First-principles data

Compound	Symmetry	Theory	Result
PrPoCl	P4/nmm	r2SCAN+rVV10 shifted to the HSE06 gap	long-wavelength limit of the optical refractive index n<sub>∞</sub> 3.07; clamped-ion dielectric permittivity ε(∞) 9.40; refractive index at 589 nm 3.63; long-wavelength refractive-index anisotropy 0.297; birefringence (λ = 589 nm) 0.597; absorption threshold for vertical transitions at α = 1 μm⁻¹ 1.04 eV
Bi<sub>2</sub>Te<sub>7</sub>Cl<sub>8</sub>	P-1	r2SCAN shifted to the HSE06 gap+SOC	long-wavelength limit of the optical refractive index n<sub>∞</sub> 2.96; clamped-ion dielectric permittivity ε(∞) 8.78; refractive index at 589 nm 3.39; long-wavelength refractive-index anisotropy 0.739; birefringence (λ = 589 nm) 1.039; absorption threshold for vertical transitions at α = 1 μm⁻¹ 1.01 eV
Cs<sub>2</sub>NaCrBr<sub>6</sub>	P-3m1	r2SCAN+U+rVV10 shifted to the HSE06 gap	long-wavelength limit of the optical refractive index n<sub>∞</sub> 1.84; clamped-ion dielectric permittivity ε(∞) 3.40; refractive index at 589 nm 1.91; long-wavelength refractive-index anisotropy 0.020; birefringence (λ = 589 nm) 0.029; Abbe's number 16
Sc<sub>2</sub>PoS<sub>2</sub>	Immm	r2SCAN shifted to the HSE06 gap+SOC	long-wavelength limit of the optical refractive index n<sub>∞</sub> 3.11; clamped-ion dielectric permittivity ε(∞) 9.68; refractive index at 589 nm 3.50; long-wavelength refractive-index anisotropy 0.658; birefringence (λ = 589 nm) 0.738; absorption threshold for vertical transitions at α = 1 μm⁻¹ 1.49 eV
C<sub>34</sub>H<sub>30</sub>N<sub>4</sub>S<sub>2</sub>	P-1	r2SCAN+rVV10 shifted to the HSE06 gap	long-wavelength limit of the optical refractive index n<sub>∞</sub> 2.04; clamped-ion dielectric permittivity ε(∞) 4.15; refractive index at 589 nm 2.41; long-wavelength refractive-index anisotropy 0.662; birefringence (λ = 589 nm) 1.422; absorption threshold for vertical transitions at α = 1 μm⁻¹ 1.31 eV
Cs<sub>3</sub>Sm<sub>3</sub>NpS<sub>8</sub>	R-3m	r2SCAN+rVV10 shifted to the HSE06 gap	long-wavelength limit of the optical refractive index n<sub>∞</sub> 2.10; clamped-ion dielectric permittivity ε(∞) 4.39; refractive index at 589 nm 2.18; long-wavelength refractive-index anisotropy 0.115; birefringence (λ = 589 nm) 0.145; Abbe's number 16
Mg<sub>3</sub>CdSe<sub>4</sub>	P-43m	r2SCAN+rVV10 shifted to the HSE06 gap	long-wavelength limit of the optical refractive index n<sub>∞</sub> 2.17; clamped-ion dielectric permittivity ε(∞) 4.73; refractive index at 589 nm 2.28; Abbe's number 14; absorption threshold for vertical transitions at α = 1 μm⁻¹ 3.05 eV; calculated optical absorption onset relative to E<sub>g</sub> 0.02 eV
alphaII-VO(PO<sub>4</sub>)	-	r2SCAN+rVV10 shifted to the HSE06 gap	long-wavelength limit of the optical refractive index n<sub>∞</sub> 2.09; clamped-ion dielectric permittivity ε(∞) 4.35; refractive index at 589 nm 2.17; long-wavelength refractive-index anisotropy 0.044; birefringence (λ = 589 nm) 0.014; Abbe's number 16
RaPdF<sub>6</sub>	R-3m	r2SCAN shifted to the HSE06 gap	long-wavelength limit of the optical refractive index n<sub>∞</sub> 1.71; clamped-ion dielectric permittivity ε(∞) 2.91; refractive index at 589 nm 1.74; long-wavelength refractive-index anisotropy 0.039; birefringence (λ = 589 nm) 0.041; Abbe's number 34
TlHg<sub>2</sub>PuBr<sub>8</sub>	P-1	r2SCAN+rVV10 shifted to the HSE06 gap	long-wavelength limit of the optical refractive index n<sub>∞</sub> 1.95; clamped-ion dielectric permittivity ε(∞) 3.81; refractive index at 589 nm 2.01; long-wavelength refractive-index anisotropy 0.189; birefringence (λ = 589 nm) 0.207; absorption threshold for vertical transitions at α = 1 μm⁻¹ 3.44 eV
KBiMnCl<sub>6</sub>	P-31c	r2SCAN+U+rVV10 shifted to the HSE06 gap	long-wavelength limit of the optical refractive index n<sub>∞</sub> 1.83; clamped-ion dielectric permittivity ε(∞) 3.37; refractive index at 589 nm 1.88; long-wavelength refractive-index anisotropy 0.049; birefringence (λ = 589 nm) 0.056; Abbe's number 24
C<sub>2</sub>H<sub>10</sub>AlN	P2<sub>1</sub>/c	r2SCAN+rVV10 shifted to the HSE06 gap	long-wavelength limit of the optical refractive index n<sub>∞</sub> 1.58; clamped-ion dielectric permittivity ε(∞) 2.49; refractive index at 589 nm 1.60; long-wavelength refractive-index anisotropy 0.035; birefringence (λ = 589 nm) 0.038; Abbe's number 44
CaIrO<sub>4</sub>	Pc	r2SCAN shifted to the HSE06 gap	long-wavelength limit of the optical refractive index n<sub>∞</sub> 3.52; clamped-ion dielectric permittivity ε(∞) 12.4; refractive index at 589 nm 2.75; long-wavelength refractive-index anisotropy 0.698; birefringence (λ = 589 nm) 2.671; absorption threshold for vertical transitions at α = 1 μm⁻¹ 1.09 eV
Rb<sub>2</sub>IBr	R-3m	r2SCAN shifted to the HSE06 gap+SOC	long-wavelength limit of the optical refractive index n<sub>∞</sub> 1.66; clamped-ion dielectric permittivity ε(∞) 2.75; refractive index at 589 nm 1.69; long-wavelength refractive-index anisotropy 0.003; birefringence (λ = 589 nm) 0.003; Abbe's number 30
Li<sub>4</sub>AlNbO<sub>6</sub>	C2	r2SCAN shifted to the HSE06 gap	long-wavelength limit of the optical refractive index n<sub>∞</sub> 1.91; clamped-ion dielectric permittivity ε(∞) 3.65; refractive index at 589 nm 1.95; long-wavelength refractive-index anisotropy 0.077; birefringence (λ = 589 nm) 0.083; Abbe's number 36
Cs<sub>2</sub>H<sub>2</sub>Po	C2/c	r2SCAN+rVV10 shifted to the HSE06 gap	long-wavelength limit of the optical refractive index n<sub>∞</sub> 2.00; clamped-ion dielectric permittivity ε(∞) 3.98; refractive index at 589 nm 2.14; long-wavelength refractive-index anisotropy 0.024; birefringence (λ = 589 nm) 0.033; Abbe's number 9.0
Na<sub>4</sub>TlF<sub>5</sub>	C2/m	r2SCAN shifted to the HSE06 gap	long-wavelength limit of the optical refractive index n<sub>∞</sub> 1.60; clamped-ion dielectric permittivity ε(∞) 2.57; refractive index at 589 nm 1.65; long-wavelength refractive-index anisotropy 0.122; birefringence (λ = 589 nm) 0.175; Abbe's number 17
Cs2RbKI4	P2/m	r2SCAN shifted to the HSE06 gap+SOC	long-wavelength limit of the optical refractive index n<sub>∞</sub> 1.71; clamped-ion dielectric permittivity ε(∞) 2.92; refractive index at 589 nm 1.75; long-wavelength refractive-index anisotropy 0.004; birefringence (λ = 589 nm) 0.004; Abbe's number 26
Sr2CoRuO6	C2/m	r2SCAN+U shifted to the HSE06 gap	long-wavelength limit of the optical refractive index n<sub>∞</sub> 2.58; clamped-ion dielectric permittivity ε(∞) 6.64; refractive index at 589 nm 2.99; long-wavelength refractive-index anisotropy 0.359; birefringence (λ = 589 nm) 0.849; absorption threshold for vertical transitions at α = 1 μm⁻¹ 2.43 eV
LiInZrBr6	P-31c	r2SCAN+rVV10 shifted to the HSE06 gap	long-wavelength limit of the optical refractive index n<sub>∞</sub> 2.14; clamped-ion dielectric permittivity ε(∞) 4.60; refractive index at 589 nm 2.39; long-wavelength refractive-index anisotropy 0.051; birefringence (λ = 589 nm) 0.110; absorption threshold for vertical transitions at α = 1 μm⁻¹ 2.48 eV
Sr<sub>2</sub>Co(PO<sub>4</sub>)<sub>2</sub>	P2<sub>1</sub>/c	r2SCAN+U shifted to the HSE06 gap	long-wavelength limit of the optical refractive index n<sub>∞</sub> 1.66; clamped-ion dielectric permittivity ε(∞) 2.74; refractive index at 589 nm 1.67; long-wavelength refractive-index anisotropy 0.009; birefringence (λ = 589 nm) 0.010; Abbe's number 67
RbPa(BO<sub>3</sub>)<sub>2</sub>	C2/c	r2SCAN shifted to the HSE06 gap	long-wavelength limit of the optical refractive index n<sub>∞</sub> 1.71; clamped-ion dielectric permittivity ε(∞) 2.92; refractive index at 589 nm 1.73; long-wavelength refractive-index anisotropy 0.085; birefringence (λ = 589 nm) 0.090; Abbe's number 42
Li2LaNpF8	I-4	r2SCAN shifted to the HSE06 gap	long-wavelength limit of the optical refractive index n<sub>∞</sub> 1.53; clamped-ion dielectric permittivity ε(∞) 2.34; refractive index at 589 nm 1.54; long-wavelength refractive-index anisotropy 0.030; birefringence (λ = 589 nm) 0.033; Abbe's number 65
Na2BiGaBr6	R3	r2SCAN+rVV10 shifted to the HSE06 gap	long-wavelength limit of the optical refractive index n<sub>∞</sub> 2.12; clamped-ion dielectric permittivity ε(∞) 4.48; refractive index at 589 nm 2.27; long-wavelength refractive-index anisotropy 0.010; birefringence (λ = 589 nm) 0.011; Abbe's number 7.8
Bi<sub>2</sub>Se<sub>2</sub>S	Immm	r2SCAN+rVV10 shifted to the HSE06 gap	long-wavelength limit of the optical refractive index n<sub>∞</sub> 4.46; clamped-ion dielectric permittivity ε(∞) 19.9; refractive index at 589 nm 5.48; long-wavelength refractive-index anisotropy 1.493; birefringence (λ = 589 nm) 1.589; absorption threshold for vertical transitions at α = 1 μm⁻¹ 0.87 eV
NaBaSc(BO<sub>3</sub>)<sub>2</sub>	R-3	r2SCAN shifted to the HSE06 gap	long-wavelength limit of the optical refractive index n<sub>∞</sub> 1.73; clamped-ion dielectric permittivity ε(∞) 3.00; refractive index at 589 nm 1.75; long-wavelength refractive-index anisotropy 0.061; birefringence (λ = 589 nm) 0.065; Abbe's number 52
Bi<sub>7</sub>Ti<sub>4</sub>TaO<sub>21</sub>	C2	r2SCAN shifted to the HSE06 gap	long-wavelength limit of the optical refractive index n<sub>∞</sub> 2.36; clamped-ion dielectric permittivity ε(∞) 5.55; refractive index at 589 nm 2.44; long-wavelength refractive-index anisotropy 0.050; birefringence (λ = 589 nm) 0.059; Abbe's number 23
Na<sub>2</sub>Mn<sub>2</sub>PdO<sub>6</sub>	C2/m	r2SCAN+U shifted to the HSE06 gap	long-wavelength limit of the optical refractive index n<sub>∞</sub> 2.18; clamped-ion dielectric permittivity ε(∞) 4.77; refractive index at 589 nm 2.32; long-wavelength refractive-index anisotropy 0.399; birefringence (λ = 589 nm) 0.460; absorption threshold for vertical transitions at α = 1 μm⁻¹ 2.69 eV
ZnIn<sub>2</sub>Te<sub>4</sub>	I-42m	r2SCAN shifted to the HSE06 gap+SOC	long-wavelength limit of the optical refractive index n<sub>∞</sub> 2.95; clamped-ion dielectric permittivity ε(∞) 8.69; refractive index at 589 nm 3.43; long-wavelength refractive-index anisotropy 0.057; birefringence (λ = 589 nm) 0.185; absorption threshold for vertical transitions at α = 1 μm⁻¹ 1.34 eV
Rb<sub>6</sub>UMo<sub>4</sub>O<sub>18</sub>	C2/c	r2SCAN shifted to the HSE06 gap	long-wavelength limit of the optical refractive index n<sub>∞</sub> 1.76; clamped-ion dielectric permittivity ε(∞) 3.11; refractive index at 589 nm 1.79; long-wavelength refractive-index anisotropy 0.019; birefringence (λ = 589 nm) 0.019; Abbe's number 38
Sr<sub>2</sub>HfMoO<sub>6</sub>	P2<sub>1</sub>/c	r2SCAN+U shifted to the HSE06 gap	long-wavelength limit of the optical refractive index n<sub>∞</sub> 2.20; clamped-ion dielectric permittivity ε(∞) 4.83; refractive index at 589 nm 2.01; long-wavelength refractive-index anisotropy 0.079; birefringence (λ = 589 nm) 0.449; absorption threshold for vertical transitions at α = 1 μm⁻¹ 1.80 eV
KLi<sub>2</sub>Sb<sub>3</sub>S<sub>6</sub>	C2/m	r2SCAN shifted to the HSE06 gap	long-wavelength limit of the optical refractive index n<sub>∞</sub> 2.91; clamped-ion dielectric permittivity ε(∞) 8.47; refractive index at 589 nm 3.38; long-wavelength refractive-index anisotropy 0.356; birefringence (λ = 589 nm) 0.651; absorption threshold for vertical transitions at α = 1 μm⁻¹ 1.92 eV